First-principles data

We ran r²SCAN on Nb₄CuC₃Bi [P3m1] and found that its cell volume per atom is 14.2 Å³/atom.
When RbBO₂ [R-3c] is calculated with r²SCAN, the mean Rb on-site force constant is 45 N/m, the mean B on-site force constant is 642 N/m and the mean O on-site force constant is 374 N/m.
When Er4Pt9Al24 [P-1] is calculated with r²SCAN, the elastic shear modulus is 86.9 GPa, the elastic modulus is 215 GPa, the ν is 0.24, the theoretical density is 8.21 g/cm^3, the hydrostatic bulk modulus is 136 GPa and the universal elastic anisotropy (A_U) is 0.05.
When KLiCeS₃ (potassium lithium cerium sulfide) [P2₁/m] is calculated with r²SCAN+rVV10, the cell volume per atom is 25.5 Å³/atom.
We ran LDA on Mo₂SSeTe₂ [R3m] (+2.4% biaxial strain in the (0001) plane) and found that its energy relative to the unstrained structure is 14.95 meV per atom and its average of the two in-plane principal stresses (tension taken as positive) is 4.585 GPa.
We ran r²SCAN with HSE06 band edges on the Oᵢ defect in Ba₃W₂O₉ (barium tungsten oxide) [R-3c] (in the growth that favours it most) (remark: further charges may be stable) and found that its formation energy with the Fermi level at midgap is 2.55 eV.
We ran r²SCAN on the (001) surface of TaV5C3 [C2/m] and found that its E_surf is 2.82 J/m^2.
We ran r²SCAN+rVV10 with HSE06 band edges on the N_{Te} defect in rock-salt SrTe [Fm-3m] (remark: further charges may be stable) and found that its (-/0) level relative to the valence band maximum is 0.92 eV and its (-/0) level's depth below the conduction band minimum is 1.53 eV.
When p-type conduction in Ca₁₀(PO₄)₆Se [P-3] is calculated with r²SCAN + spin-orbit coupling (remark: The holes are so heavy that they may hop rather than move in bands, which the calculation assumes), the maximum power factor divided by relaxation time at 300 K is 1.6 ×10¹⁰ W/(m K² s), the maximum power factor divided by relaxation time at 600 K is 1.1 ×10¹⁰ W/(m K² s) and the maximum power factor divided by relaxation time at 900 K is 0.89 ×10¹⁰ W/(m K² s).
When K₂HoBiS₄ (potassium holmium bismuth sulfide) [P2/m] is calculated with r²SCAN+rVV10, the hole effective mass at 2° from the a axis is 0.44 m0, the hole effective mass along b is 2.4 m0 and the m* of holes at 2° from the normal to (001) is 6.9 m0.
We ran r²SCAN+U on Li₄FeSi₂O₇ [Cc] and found that its asymptotic Curie temperature is -0.48 K.
When Ba₂YPd₃Sb₄ (barium yttrium palladium antimonide) [P-4m2] is calculated with r²SCAN+rVV10, the ratio of absorption cross-section to particle volume for a small sphere suspended in water at wavelengths of 400 to 700 nm is 14 μm²/μm³ and the ratio of absorption cross-section to particle volume for a small sphere suspended in water at wavelengths of 700 to 1350 nm is 10 μm²/μm³.